crystal & symmetry & functional & result \\
\hline
BaGeP & P-6m2 & PET-MAD-S 1.6 (machine-learned potential) & unit cell volume 79.77 Å³; number of atoms in the cell 3 \\
ScCsS2 & P6_3/mmc & DFT (r2SCAN) & cell volume 207.1 Å³; number of atoms in the cell 8 \\
CoFe2Zr3 & P4/mmm & DFT (r2SCAN) & cell volume (6 atoms) 98.70 Å³ \\
InGaSrS4 & P4/nbm & r2SCAN+D3(BJ)-ATM+SOC & cell volume (Z = 2) 341.0 Å³ \\